Computed values

1. Sr$_{6}$Sn$_{2}$Si (P-62m): r²SCAN wavelength of the reflectance dip 410 nm, dip reflectivity R$_{dip}$ 36 %
2. LiCaGe2 (Pnma): r²SCAN wavelength of the reflectance dip 630 nm, dip reflectivity R$_{dip}$ 33 %